Simulation summary

r2SCAN predicts that PdPt₆Ti in P4/mmm has a C11 of 385 GPa, a C12 of 162 GPa, a C13 of 211 GPa, a C33 of 351 GPa, a C44 of 113 GPa and a C66 of 72.5 GPa. r2SCAN gives ZrIn in P4/mmm a C11 of 172 GPa, a C12 of 56.7 GPa, a C13 of 75.9 GPa, a C33 of 147 GPa, a C44 of 84.6 GPa and a C66 of 33.0 GPa. r2SCAN gives Cu₃La₄MoO₁₂ in P2₁/m a C11 of 164 GPa, a C12 of 99.7 GPa, a C13 of 72.7 GPa, a C22 of 187 GPa, a C23 of 99.2 GPa and a C33 of 164 GPa. r2SCAN gives Ga₃Y₃Zn in C2/m a C11 of 141 GPa, a C12 of 47.9 GPa, a C13 of 35.1 GPa, a C22 of 137 GPa, a C23 of 47.2 GPa and a C33 of 143 GPa. r2SCAN gives FeNi6As in P4/mmm a C11 of 285 GPa, a C12 of 161 GPa, a C13 of 151 GPa, a C33 of 270 GPa, a C44 of 91.7 GPa and a C66 of 106 GPa. r2SCAN+rVV10 predicts that AuSeO3 in P-1 has a C24 of 3.8 GPa, a C25 of -5.1 GPa, a C26 of -7.2 GPa, a C34 of -3.1 GPa, a C35 of 3.1 GPa and a C36 of 0.9 GPa. r2SCAN+rVV10 gives C13H9N5O5Zn in C2/c a C44 of 11.6 GPa, a C55 of 18.0 GPa, a C66 of 12.3 GPa, a C15 of -35.4 GPa, a C25 of -7.4 GPa and a C35 of -7.8 GPa. r2SCAN predicts that FePt5Sb in P4/mmm has a C11 of 269 GPa, a C12 of 158 GPa, a C13 of 171 GPa, a C33 of 276 GPa, a C44 of 84.7 GPa and a C66 of 109 GPa. r2SCAN predicts that Ru₃Sb₂Ti₂ in R3m has a C11 of 329 GPa, a C12 of 133 GPa, a C13 of 126 GPa, a C33 of 313 GPa, a C44 of 86.3 GPa and a C14 of 3.3 GPa. r2SCAN+U gives CsF₂FeHO₄P in C222₁ a C44 of 26.1 GPa, a C55 of 34.5 GPa and a C66 of 20.8 GPa. r2SCAN+rVV10 predicts that AsF₆NS₂ in C2/m has a C44 of 10.5 GPa, a C55 of 13.7 GPa, a C66 of 2.6 GPa, a C15 of 10.2 GPa, a C25 of -2.0 GPa and a C35 of 3.9 GPa. r2SCAN predicts that double perovskite LiNd₂O₆Os has a C46 of 5.8 GPa.